First-principles data

Task: estimate the r²SCAN result for ordered BeBr0.5Cl1.5 [Cm].
Answer: non-SOC r2SCAN band gap 6.62 eV